First-principles data

Task: estimate the r2SCAN+rVV10 result for InSnS₂ [R3̄m, rhombohedral].
Answer: cell volume (hexagonal axes, 12 atoms) 276.1 Å³ and volume per atom 23.01 Å³

Q: What does MS-B86bl give for TiSi₅C₆ [P3m1, trigonal]?
A: The cell volume is 131.1 Å³, the number of formula units Z is 1 and the volume per atom is 10.92 Å³.

Task: estimate the r2SCAN result for KC3O4N3 [C2/m].
Answer: cell volume 554.4 Å³ and number of formula units Z 4

Task: estimate the r2SCAN result for NiPtZn [C2/m, monoclinic].
Answer: cell volume 156.5 Å³, number of atoms in the cell 12 and volume per atom 13.04 Å³

Task: estimate the r2SCAN result for ordered Ba₀.₅Ca₀.₅PdAs [P3̄m1, trigonal].
Answer: cell volume 142.1 Å³ and number of atoms in the cell 6

Q: What does rev-vdW-DF2 give for SnZn₃Te₄ [P4/mmm, tetragonal]?
A: The cell volume (Z = 1) is 213.9 Å³.

Q: What does PBEsol give for Sc3CoPt2 [P4/mmm]?
A: The cell volume is 98.86 Å³, the number of formula units Z is 1 and the volume per atom is 16.48 Å³.

Q: What does HSE06+D3 give for Si₂H₂Cl₄ [P2₁/c, monoclinic]?
A: The cell volume is 402.7 Å³, the number of atoms in the cell is 16 and the volume per atom is 25.17 Å³.

Task: estimate the SevenNet-0+D3(BJ) (machine-learned potential) result for SrPbSn₂O₆ [Imm2, orthorhombic].
Answer: cell volume 273.3 Å³ and number of atoms in the cell 20

Q: What does r2SCAN+rVV10 give for alpha-beryllium nitride?
A: The cell volume is 532.8 Å³ and the number of atoms in the cell is 80.

Task: estimate the PET-OMat-S+D3(BJ) (machine-learned potential) result for Li2ZnSiS4 [Pmn21].
Answer: cell volume 299.1 Å³ and number of atoms in the cell 16

Task: estimate the r2SCAN result for ZrSnO₄ [P2/c, monoclinic].
Answer: cell volume 146.4 Å³ and number of atoms in the cell 12

Q: What does HSE06 give for CsB₂F₇ [C2, monoclinic]?
A: The cell volume (20 atoms) is 396.0 Å³.

Q: What does LDA give for CsAuSe [Cmcm, orthorhombic]?
A: The cell volume is 394.3 Å³ and the number of atoms in the cell is 12.

Q: What does HSEsol give for L12 Fe₃Pt [Pm3̄m, cubic]?
A: The cell volume (Z = 1) is 52.38 Å³ and the volume per atom is 13.10 Å³.

Task: estimate the PBE result for GaAlPSb [R3m, rhombohedral].
Answer: cell volume (hexagonal axes) 301.7 Å³ and number of formula units Z 3

Task: estimate the HSE06+D3 result for C₆H₆Al₂F₂O₄ [P1̄, triclinic].
Answer: cell volume (Z = 1) 210.3 Å³

Q: What does r2SCAN give for Lu5Ni2In4 [Pbam]?
A: The cell volume (22 atoms) is 479.2 Å³ and the volume per atom is 21.78 Å³.

Task: estimate the WC result for HfZr2GeS8 [C222].
Answer: cell volume 562.6 Å³ and number of atoms in the cell 24

Q: What does HSEsol give for chalcopyrite lithium indium telluride?
A: The cell volume is 514.1 Å³ and the number of atoms in the cell is 16.

Q: What does PBEsol give for Hf₂CN [P6₃/mmc, hexagonal]?
A: The cell volume is 97.32 Å³ and the number of atoms in the cell is 8.

Q: What does HSE06+D3 give for InGaSe₂ [P6̄m2, hexagonal]?
A: The cell volume is 206.5 Å³ and the number of formula units Z is 2.

Q: What does r2SCAN+rVV10 give for Rb₂CuCl₃ [Pnma, orthorhombic]?
A: The cell volume (Z = 4) is 662.4 Å³.

Task: estimate the PBE result for rock-salt zinc oxide [Fm3̄m, cubic].
Answer: cell volume (8 atoms) 80.92 Å³